Within r²SCAN+rVV10, GdLiRb2Cl6 (#225) is found to have a volume of the unit cell (40 atoms) of 1094 Å³.
Within B3PW91, ZrRb2ClI3Br2 (#8) is found to have a volume of the unit cell of 777.0 Å³, a number of formula units Z of 2 and a volume per atom of 43.17 Å³.
FeCuK2F6 (#123) was studied in AM05, where its volume of the unit cell (10 atoms) equals 140.0 Å³.
Within PBEsol, Al2Mn3Si (#65) is found to have a volume of the unit cell (Z = 2) of 145.7 Å³.